Computed values

| Compound | Space group | Theory | Average distance from the Sc site to its 4 nearest neighbors [angstrom] |
|---|---|---|---|
| Sc$_2$ZnSeS$_3$ | Cm, #8 | r²SCAN | 2.482 |